First-principles data

At the r2SCAN level, hexagonal Ta₂N in P3̄1m shows a conventional cell volume of 119.5 Å³, a number of atoms in the cell of 9 and a volume per atom of 13.28 Å³.
At the HSE06 level, NaSrRuSiO6 in F-43m shows a cell volume of 410.8 Å³ and a number of atoms in the cell of 40.
At the r2SCAN level, monoclinic TaMg₂N₃ in C2/c shows a cell volume V (Z = 4) of 294.0 Å³.
According to PBEsol+D3(BJ), tetragonal In₂MgS₄ in P4̄2m has a unit cell volume of 166.0 Å³ and a number of formula units Z of 1.